Computed values

TaNiGa (P-62m, hexagonal) by GGA-PBEsol => unit cell volume 125.1 Å³, number of formula units Z 3
NbAg (P4/nmm) by r2SCAN meta-GGA => unit cell volume 71.64 Å³, number of formula units Z 2
NaPb3 (I4/mmm) by r2SCAN meta-GGA => unit cell volume 235.3 Å³, number of atoms in the cell 8, volume per atom 29.41 Å³
Sr16Y7ScTa8O48 (I4/m, tetragonal) by r2SCAN meta-GGA => cell volume V 2240 Å³, number of atoms in the cell 160
InGa3Al2As6 (C2, monoclinic) by GGA-PBE => volume of the conventional unit cell (Z = 2) 591.7 Å³, volume per atom 24.66 Å³
RuRhAl2 (P4/mmm, tetragonal) by revTPSS => unit-cell volume (4 atoms) 52.69 Å³
Li4Sn (R-3m, rhombohedral) by r2SCAN meta-GGA => unit cell volume (hexagonal axes) 550.5 Å³, number of atoms in the cell 30
MnP-type PdSi (Pnma, orthorhombic) by r2SCAN meta-GGA => unit cell volume 118.3 Å³, number of formula units Z 4, volume per atom 14.79 Å³
PbZrS3 (Pm-3m) by MACE-MPA-0 (machine-learned potential) => cell volume (5 atoms) 124.8 Å³
Li2ZnO2 (P-42m, tetragonal) by r2SCANh => volume of the unit cell 101.4 Å³, number of atoms in the cell 10, volume per atom 10.14 Å³
wurtzite AlSb by GGA-PBEsol => cell volume V (Z = 2) 116.5 Å³
MoAsP (C2/m) by DFT-LDA => unit cell volume 183.6 Å³, number of atoms in the cell 12
MgIr4 (I4/m, tetragonal) by r2SCAN+rVV10 => cell volume 142.8 Å³, number of atoms in the cell 10
TiGeO4 (Cmmm, orthorhombic) by r2SCAN meta-GGA => unit cell volume (Z = 2) 119.4 Å³
LuCu2ScS4 (Pc, monoclinic) by r2SCAN meta-GGA => volume of the unit cell (16 atoms) 299.7 Å³
K2ScRuO6 (Fm-3m, cubic) by MS0 => unit cell volume (Z = 4) 510.7 Å³